Computed values

- RuMnLaP$_2$ in No. 119: MACE-MPA-0 (machine-learned potential) (remark: doubtful: it relaxed to a cell whose proportions differ from the given one's by over 8%) unit cell volume (Z = 2) 168.4 Å³
- Hf$_2$As$_2$S in No. 164: PBE cell volume (5 atoms) 121.0 Å³
- Mo$_5$Ge$_3$ in No. 193: PET-OMat (a learned potential that was trained on PBE), at its own relaxed structure and not DFT's volume of the unit cell (Z = 2) 247.2 Å³
- ordered Ge$_{0.5}$Sn$_{2.5}$N$_4$ in No. 216: r2SCAN unit-cell volume (56 atoms) 709.2 Å³
- Zn$_6$Au$_5$ in No. 71: r2SCAN cell volume V (22 atoms) 357.7 Å³
- hexagonal close-packed nickel: PBE volume of the conventional unit cell 21.83 Å³, number of atoms in the cell 2, volume per atom 10.91 Å³
- NbWCN in No. 6: r2SCAN volume of the unit cell (8 atoms) 92.73 Å³
- TlTi$_3$N in No. 221: LDA unit cell volume (5 atoms) 69.90 Å³
- Al$_7$InN$_5$As$_3$ in No. 6: LDA unit cell volume (16 atoms) 232.8 Å³
- Ga4S2SeTe in Fmm2: MACE-MPA-0 (machine-learned potential) volume of the unit cell 809.1 Å³, number of formula units Z 4
- AlY$_4$LiSi$_2$ in No. 12: r2SCAN volume of the unit cell (32 atoms) 765.8 Å³, volume per atom 23.93 Å³
- Hf2SnC MAX phase in P63/mmc: MS2 volume of the conventional unit cell 136.9 Å³, number of formula units Z 2
- Ca$_2$Na$_2$AsP in No. 115: r2SCAN+D3(BJ) cell volume 156.4 Å³, number of formula units Z 1, volume per atom 26.07 Å³
- Cs2MgC2O6 in R-3m: vdW-DF3-opt2 conventional cell volume (hexagonal axes, 33 atoms) 494.6 Å³
- MgPb3I8 in P2/m: PET-OMat-S+D3(BJ) (machine-learned potential) cell volume 476.8 Å³, number of formula units Z 1
- Cu$_2$Ni$_5$ in No. 71: PET-OMat-S (machine-learned potential) volume of the conventional unit cell 154.1 Å³, number of formula units Z 2
- Ir$_5$Ru$_4$ in No. 139: GAM unit-cell volume 252.3 Å³, number of formula units Z 2
- BaLaCuS2Se in Cmcm: PBEsol unit cell volume (24 atoms) 614.5 Å³
- MnSr$_2$TeO$_6$ in No. 87: PBEsol volume of the conventional unit cell (20 atoms) 256.6 Å³, volume per atom 12.83 Å³
- Cu$_3$BaTe$_3$ in No. 176: r2SCAN volume of the conventional unit cell 338.4 Å³, number of atoms in the cell 14
- Y4Ge3 in I-43d: r2SCAN volume of the unit cell (28 atoms) 692.4 Å³
- CrMgP$_2$O$_7$ in No. 2: r2SCAN+U volume of the unit cell 242.9 Å³, number of formula units Z 2
- BaCu3As2 in C2/m: r2SCAN cell volume (24 atoms) 464.9 Å³
- Ga$_3$Cu$_5$S$_7$ in No. 1: r2SCAN conventional cell volume 271.9 Å³, number of atoms in the cell 15, volume per atom 18.13 Å³